DFT results

* AlGeTe (R-3m), scheme: MBD-FI, parts: layers: HSE06+MBD-FI (on r2SCAN+rVV10's structures) exfoliation energy in HSE06+MBD-FI 12.7 meV/Å²